Calculated properties

According to Meep, on r²SCAN+rVV10, Ti<sub>2</sub>SiAsTe<sub>2</sub> (P-4m2) (gap: HSE06, wavelength: 193, period: 100, width: 30, height: 150) has a 193 nm extinction ratio as a wire-grid polarizer of 19.4 dB and a pass-axis transmittance of the wire grid at 193 nm of 29 %.